Calculated properties

r2SCAN predicts that ordered Zr₀.₂₅Ti₀.₇₅N (space group Cmmm, #65) has a 11 component of the elastic stiffness tensor in Voigt notation of 523 GPa, a 12 component of the elastic stiffness tensor in Voigt notation of 132 GPa, a 13 component of the elastic stiffness tensor in Voigt notation of 195 GPa, a 22 component of the elastic stiffness tensor in Voigt notation of 588 GPa, a 23 component of the elastic stiffness tensor in Voigt notation of 134 GPa and a 33 component of the elastic stiffness tensor in Voigt notation of 507 GPa.
HSE06 gives Zn(Al) in Pd-Al compound Pd₃Al (space group P4/mbm, #127) (1 in 8) a N(E) within ~0.4 eV of EF of 0.359 states/eV per atom.
r2SCAN gives In₂Se (indium selenide) (space group P-3m1, #164) (on the lattice of In2Te) a ⟨dNN⟩ of 3.042 angstrom and an average Se-site bond length (6 nearest neighbors) of 3.042 angstrom.
r2SCAN gives Ca2Rh4Sb3As (space group P-4m2) a lightness (L*) of 74, a colour parameter a* of 0.00, a color parameter b* of 9 and a colour coordinate C* (CIELAB) of 9.
r2SCAN+U+rVV10 gives MnIn₂Br₆Cl₂ (space group C2/m, #12) a Curie-Weiss temperature θCW of -2.3 K.
r2SCAN gives Sc₄SnCBi (space group Cmcm, #63) a C 2p orbital occupancy per atom of 3.5, a mean energy of the filled carbon 2p states measured from the Fermi level of -3.19 eV, a Bi 6s orbital occupancy per atom of 1.7, a mean energy of the filled bismuth 6s states measured from the Fermi level of -11.77 eV, a Bi 6p orbital occupancy per atom of 4.0 and a mean energy of the filled bismuth 6p states measured from the Fermi level of -3.29 eV.
PBE0 gives Ti2Ag (space group I4/mmm) an atomic volume of 17.1 Å^3/atom.
GFN1-xTB (tight binding) predicts that ordered Si₀.₅Ge₀.₃₇₅Sn₀.₁₂₅ (space group Pmm2, #25) (+4.5% biaxial strain in the (010) plane, other dimensions held) (remark: without LO-TO splitting) has a highest optical phonon frequency at Γ of 315 cm⁻¹.
r2SCAN gives AgAuZn5 (space group P4/mmm) a closest Au–Zn contact distance of 2.62 angstrom and a closest Ag–Zn contact distance of 2.74 angstrom.
PBEsol+SOC predicts that Hf3Rh2In3 (space group P-62m) has a highest phonon energy ħω_max of 23 meV.
r2SCAN+rVV10 predicts that Te₂SeO₇ (space group Pmn2₁, #31) has a shear modulus of 20 GPa and an elastic modulus of 51 GPa.
r2SCAN predicts that the S(As)–Te(As) center in cubic GaAs has a lowest energy found at a separation of 5.67 Å relative to the nearest-neighbor pair (charge state +2) of -0.07 eV.